Task: estimate the r2SCAN result for LaYMg2Ni8 (R3m).
Answer: local magnetic moment on La -0.04 Bohr magnetons and local magnetic moment on Y -0.04 Bohr magnetons

Q: What does r2SCAN give for a neutral S vacancy in Mo15S19 (P63/m) (site 4e at 0 0 0.16, S-rich)?
A: The defect formation energy is 2.6 eV.

Task: estimate the r2SCAN result for Pd6Au3Zn (P21/m).
Answer: principal EFG component Vzz at the Zn site 1.05 ×10²¹ V/m², ηQ(Zn) 0.76, Zn quadrupolar coupling constant CQ (absolute value) 3.11 MHz and highest ν_NQR(Zn) 0.856 MHz

Task: estimate the LDA result for Hg2CdSeTe2 (Cm) (remark: doubtful: it includes the strain energy of another functional's geometry).
Answer: ΔEf -0.2 eV/atom